Calculated properties

Q: What does r²SCAN give for Zr5CoRu4 (space group P4/mmm, no. 123)?
A: The volume of the conventional unit cell is 171.9 Å³ and the number of formula units Z is 1.

Q: What does r²SCAN+rVV10 give for dimercury difluoride (space group I4/mmm, no. 139)?
A: The volume of the conventional unit cell is 142.2 Å³ and the number of atoms in the cell is 8.

Q: What does r²SCAN give for Al4PAs3 (space group Pm, no. 6)?
A: The volume of the conventional unit cell is 178.0 Å³, the number of atoms in the cell is 8 and the volume per atom is 22.25 Å³.

Q: What does GFN1-xTB (tight binding) give for Ga5PAs4 (space group I-4m2, no. 119)?
A: The volume of the conventional unit cell is 473.9 Å³ and the number of formula units Z is 2.